Calculated properties

Task: estimate the DFT-PBE result for Y₂Pt₂In [P4/mbm, tetragonal].
Answer: net magnetic moment 0.00 μB/formula unit

Q: What does DFT (r2SCAN) give for AlSbO₄ (aluminum antimonate) [P2₁/c, monoclinic]?
A: The total spin moment is 0.00 μB/formula unit.

Task: estimate the rSCAN result for Fe₃Co₄Ni [Amm2, orthorhombic] (remark: another spin order may be lower).
Answer: total spin moment 15.81 μB/formula unit

Q: What does r²SCAN+rVV10 give for Ca₂Pd₃Al [R3̄m, rhombohedral]?
A: The magnetic moment is 0.00 μB per formula unit.

Task: estimate the r²SCAN+U result for RbFeO₂ (rubidium ferrite) [I4̄, tetragonal].
Answer: total magnetic moment 0.00 μB per formula unit

Task: estimate the r²SCAN+rVV10 result for elpasolite Rb2KScF6 [Fm-3m].
Answer: total magnetic moment 0.00 μB per formula unit

Q: What does r²SCAN+rVV10 give for V₂O₅ (vanadia) [P4, tetragonal]?
A: The total spin moment per formula unit is 0.00 μB.

Task: estimate the BEEF-vdW result for Rh₅Co [P3̄m1, trigonal].
Answer: net magnetisation per formula unit 1.98 μB

Task: estimate the DFT-PBEsol result for Fe3Ni4Ga [P4/mmm].
Answer: net magnetic moment 9.57 μB/formula unit

Task: estimate the DFT (r2SCAN) result for LaPt₅Al₂ [I4/mmm, tetragonal].
Answer: magnetic moment per formula unit 0.00 μB

Task: estimate the DFT (r2SCAN) result for Ti6RuBi2 [P-62m].
Answer: total spin moment 0.00 μB per formula unit

Q: What does PBEsol+SOC give for RbCr₅S₈ [C2/m, monoclinic] (remark: other calculations of this phase find no net moment)?
A: The total spin moment is 15.00 μB/formula unit.